Calculated properties

r2SCAN predicts that the lead gold neptunium oxide Pb2AuNpO8 (space group C2/m) has a conventional cell volume (Z = 2) of 351.1 Å³ and a volume per atom of 14.63 Å³.
PBEsol predicts that intermetallic Ti2Ga (space group Cmcm) has a conventional cell volume (12 atoms) of 188.5 Å³.